Simulation summary

| compound | symmetry | method | result |
|---|---|---|---|
| GaYSe₂ | Pm, no. 6 | PBEsol | unit cell volume 85.55 Å³; number of formula units Z 1 |
| Cu₃Na₂Se₃ | Cmcm, no. 63 | r2SCAN+rVV10 | cell volume 694.4 Å³; number of atoms in the cell 32 |
| AlLi₂NaS₃ | Pnma, no. 62 | HSE06+D3 | cell volume V (Z = 4) 539.3 Å³ |
| TiNbSi₂ | Cmmm, no. 65 | PBE | cell volume 122.5 Å³; number of atoms in the cell 8; volume per atom 15.32 Å³ |
| SnHgCd₂S₄ | Pmm2, no. 25 | r2SCAN+SOC | unit cell volume (8 atoms) 219.2 Å³ |
| CdCu₂Zr | Fm3̄m, no. 225 | rMS-RPBEl | cell volume V (Z = 4) 257.6 Å³ |
| SrAlGa4 | P6/mmm | HSE06 | conventional cell volume 125.3 Å³; number of formula units Z 1 |
| Cd₃ZnBe₂S₆ | P1, no. 1 | SevenNet-0+D3(BJ) (machine-learned potential) | unit cell volume (12 atoms) 238.4 Å³ |
| cubic boron arsenide | - | PET-OMAD-S (machine-learned potential) | unit-cell volume 109.1 Å³; number of atoms in the cell 8; volume per atom 13.63 Å³ |
| MgCd3Hg2Zn2Te8 | C2 | PET-OMat-S+D3(BJ) (machine-learned potential) | conventional cell volume 1050 Å³; number of formula units Z 2 |
| Bi₂Sb₂S₃Te₃ | P2/m, no. 10 | rev-vdW-DF2 | unit cell volume (10 atoms) 297.3 Å³ |
| CuLiC₂ | P4/mmm, no. 123 | r2SCAN | unit cell volume 54.73 Å³; number of formula units Z 1 |